Simulation summary

With SevenNet-0 (machine-learned potential), we obtain for Ga6PN3Sb2 (Cm) (remark: doubtful: the cell and its end members may not have kept one structure) an energy of mixing from Ga3P2Sb and Ga3N2Sb in the Cm structure of 80.39 meV/atom.